Task: estimate the HSE06 result for Ag2AcScSe4 (space group P2/m).
Answer: unit-cell volume (8 atoms) 203.6 Å³ and volume per atom 25.45 Å³

Task: estimate the r2SCAN result for V6TeSe (space group P3).
Answer: unit-cell volume 331.3 Å³ and number of atoms in the cell 24

Task: estimate the rVV10 result for NaSi3BO8 (space group P-1).
Answer: unit-cell volume 299.3 Å³ and number of atoms in the cell 26

Q: What does r2SCAN give for YFe11B (space group P4/nmm)?
A: The unit-cell volume (26 atoms) is 324.0 Å³ and the volume per atom is 12.46 Å³.

Q: What does LDA give for Hf2Ti2CN3 (space group R3m)?
A: The unit-cell volume (hexagonal axes) is 248.5 Å³, the number of atoms in the cell is 24 and the volume per atom is 10.35 Å³.

Q: What does r2SCAN give for scandium thiophosphate (space group I-4)?
A: The unit-cell volume (Z = 2) is 291.0 Å³.

Task: estimate the r2SCAN result for NiSi9 (space group R-3m).
Answer: unit-cell volume (hexagonal axes) 2178 Å³ and number of atoms in the cell 120

Q: What does LDA give for Au2AlBSe4 (space group I-4)?
A: The unit-cell volume is 329.0 Å³ and the number of atoms in the cell is 16.

Q: What does BEEF-vdW give for Hf4ZrS6Se4 (space group P3m1)?
A: The unit-cell volume is 383.9 Å³ and the number of atoms in the cell is 15.

Q: What does r2SCAN give for CZTS (space group Pmn2_1)?
A: The unit-cell volume is 317.2 Å³ and the number of atoms in the cell is 16.

Task: estimate the PBEsol result for CoPt3 (space group I4/mmm).
Answer: unit-cell volume (8 atoms) 112.4 Å³

Task: estimate the PW91 result for rock salt scandium nitride (space group Fm-3m).
Answer: unit-cell volume (Z = 4) 91.56 Å³

Task: estimate the rSCAN result for Li2Pt (space group P6_3/mmc).
Answer: unit-cell volume 81.73 Å³, number of atoms in the cell 6 and volume per atom 13.62 Å³

Q: What does MACE-MPA-0 (machine-learned potential) give for Ba2LaNdN2 (space group P4mm)?
A: The unit-cell volume (Z = 1) is 204.5 Å³.

Task: estimate the r2SCAN result for rhombohedral vanadium sesquioxide.
Answer: unit-cell volume (hexagonal axes, Z = 6) 300.1 Å³

Task: estimate the r2SCAN result for SmMn2Si2 (space group I4/mmm).
Answer: unit-cell volume (10 atoms) 173.4 Å³